Within r²SCAN+rVV10, Rb2Ba6Sb5HO (I4/mcm) (at 300 K) is found to have a cubic-to-harmonic force ratio in percent at classical thermal displacements of 22, a 100 × τ_4ph⁻¹/τ_total⁻¹ for heat-carrying modes of 11 and a Wigner coherence term as a percentage of total κL of 14.